Formula & Space group & Case & Functional & Remark & Result \\
\hline
beta-tellurium trioxide & - & hole carriers & r2SCAN + spin-orbit coupling & - & largest ratio of power factor to scattering time at room temperature 22 ×10¹⁰ W/(m K² s); largest ratio of power factor to scattering time at 600 K 41 ×10¹⁰ W/(m K² s); largest ratio of power factor to scattering time at 900 K 48 ×10¹⁰ W/(m K² s) \\
ZnInGaTe4 & I-4, #82 & free carriers (electrons) & HSE06 + spin-orbit coupling & - & peak thermoelectric power factor per relaxation time at 600 K for a thermopower magnitude of 100 μV/K or more 28 ×10¹⁰ W/(m K² s) \\
Y4N2Se2S & C2/m, #12 & free carriers (electrons) & r2SCAN + spin-orbit coupling & - & largest ratio of power factor to scattering time at room temperature 11 ×10¹⁰ W/(m K² s); largest ratio of power factor to scattering time at 600 K 20 ×10¹⁰ W/(m K² s); largest ratio of power factor to scattering time at 900 K 28 ×10¹⁰ W/(m K² s) \\
Ba2SrMoO6 & C2/m, #12 & hole carriers & HSE06 + spin-orbit coupling & - & largest ratio of power factor to scattering time at room temperature 13 ×10¹⁰ W/(m K² s); largest ratio of power factor to scattering time at 600 K 21 ×10¹⁰ W/(m K² s); largest ratio of power factor to scattering time at 900 K 25 ×10¹⁰ W/(m K² s) \\
ScRhTe & F-43m & electrons & HSE06 + spin-orbit coupling & - & largest ratio of power factor to scattering time at room temperature 19 ×10¹⁰ W/(m K² s); largest ratio of power factor to scattering time at 600 K 47 ×10¹⁰ W/(m K² s); largest ratio of power factor to scattering time at 900 K 82 ×10¹⁰ W/(m K² s) \\
In2O3 & Pnma & holes & r2SCAN + spin-orbit coupling & The undoped crystal's own electrons and holes change the coefficient by 10 μV/K or more up to 10¹⁸ per cm³ at 600 K and up to 10¹⁹ at 900 K, and the second set's often at heavier doping and lower temperature too. Those values, of which some even have their sign reversed, hang on the gap, and on giving electrons and holes the same relaxation time. r2SCAN usually makes a gap too narrow. HSE06 gives these bands a gap of 1.68 eV & largest ratio of power factor to scattering time at room temperature 16 ×10¹⁰ W/(m K² s); largest ratio of power factor to scattering time at 600 K 23 ×10¹⁰ W/(m K² s); largest ratio of power factor to scattering time at 900 K 24 ×10¹⁰ W/(m K² s) \\
tantalum oxynitride & I4_1md, #109 & free carriers (electrons) & HSE06 + spin-orbit coupling & - & largest ratio of power factor to scattering time at room temperature 4.1 ×10¹⁰ W/(m K² s); largest ratio of power factor to scattering time at 600 K 11 ×10¹⁰ W/(m K² s); largest ratio of power factor to scattering time at 900 K 19 ×10¹⁰ W/(m K² s) \\
Sr6YSc(BO3)6 & R-3 & electrons & HSE06 + spin-orbit coupling & - & largest ratio of power factor to scattering time at room temperature 7.7 ×10¹⁰ W/(m K² s); largest ratio of power factor to scattering time at 600 K 12 ×10¹⁰ W/(m K² s); largest ratio of power factor to scattering time at 900 K 11 ×10¹⁰ W/(m K² s) \\